DFT results

PET-OMat-S+D3(BJ) (machine-learned potential) gives tetragonal Y2ScAlN4 (I4/mmm, No. 139) a unit cell volume of 198.7 Å³ and a number of atoms in the cell of 16.
BEEF-vdW predicts that orthorhombic terbium manganite has a unit cell volume (Z = 4) of 236.2 Å³.
r2SCAN+rVV10 predicts that tetragonal CoFeSe2 (P-4m2, No. 115) has a unit cell volume of 71.36 Å³ and a number of atoms in the cell of 4.
PET-OMat-S (machine-learned potential) predicts that tetragonal Ba2CaTcO6 (I4/m, No. 87) has a volume of the conventional unit cell (Z = 2) of 299.8 Å³.